Calculations on LiInS2 [R-3m] with TM yield a unit cell volume (hexagonal axes) of 219.1 Å³ and a number of atoms in the cell of 12. With PET-OMat-S (machine-learned potential), we obtain for SnGeO4 [Pmn21] a unit cell volume of 134.0 Å³, a number of formula units Z of 2 and a volume per atom of 11.17 Å³. With PBEsol, we obtain for TiNb2Cu [P4mm] a unit cell volume of 63.01 Å³ and a number of atoms in the cell of 4. With HISS, we obtain for MgZnGe2As4 [I-4, tetragonal] a unit cell volume (16 atoms) of 373.2 Å³. With PBEsol, we obtain for CdPbF6 [R-3, rhombohedral] a unit cell volume (hexagonal axes) of 291.5 Å³, a number of formula units Z of 3 and a volume per atom of 12.15 Å³. With r2SCAN, we obtain for Mn5Pd6Sn [P2/m, monoclinic] a unit cell volume (12 atoms) of 184.1 Å³ and a volume per atom of 15.34 Å³. Calculations on anti-K2NiF4-type Ca4Sb2O with PBE yield a unit cell volume of 363.5 Å³, a number of atoms in the cell of 14 and a volume per atom of 25.97 Å³. Calculations on PtSi [P6_3/mmc, hexagonal] with r2SCAN yield a unit cell volume (Z = 2) of 63.32 Å³. With PBE, we obtain for half-Heusler MgAuSn a unit cell volume (12 atoms) of 276.3 Å³. Calculations on Heusler LiAg2In [Fm-3m, cubic] with PBEsol yield a unit cell volume (16 atoms) of 275.4 Å³ and a volume per atom of 17.21 Å³. Calculations on TaIrGe [P-6m2, hexagonal] with HSE06 yield a unit cell volume of 45.69 Å³ and a number of formula units Z of 1. Calculations on ZnGeN2 [Pmn2_1, orthorhombic] with PBE yield a unit cell volume of 95.68 Å³ and a number of atoms in the cell of 8.